First-principles data

At the DFT-r2SCAN level, monoclinic Sr$_{2}$Ca$_{3}$Pt$_{2}$ (C2/m) shows an energy above hull of 37 meV/atom, a cohesive energy of 3.69 eV/atom, a states at Fermi level of 0.37 per eV per atom, an unenhanced Sommerfeld coefficient of 6.16 mJ/(mol K²), a density of 5.19 g/cm³ and a formation energy with spin-orbit coupling of -0.632 eV/atom. At the r2SCAN+rVV10 level, tetragonal copper tungsten sulfide (Cu2WS4) (P-42m) shows a vibrational entropy (50 K) of 26.6 J/(mol K), a vibrational entropy (100 K) of 71.4 J/(mol K), a vibrational entropy (200 K) of 150.5 J/(mol K), a vibrational entropy (298 K) of 209.3 J/(mol K), a vibrational entropy (600 K) of 323.4 J/(mol K) and a vibrational entropy (1000 K) of 410.9 J/(mol K). According to DFT-r2SCAN, monoclinic Th$_{2}$BeSiC (P2$_{1}$/m) has an energy above hull of 0.0 meV/atom, a cohesive energy of 6.19 eV/atom, a states at Fermi level of 0.33 per eV per atom, an unenhanced Sommerfeld coefficient of 3.85 mJ/(mol K²), a density of 8.65 g/cm³ and a formation energy with spin-orbit coupling of -0.603 eV/atom. According to DFT-r2SCAN, hexagonal BaNiAs (P6$_{3}$/mmc) has an energy above hull of 77 meV/atom, a cohesive energy of 4.00 eV/atom, a states at Fermi level of 0.80 per eV per atom, an unenhanced Sommerfeld coefficient of 5.67 mJ/(mol K²) and a density of 6.27 g/cm³.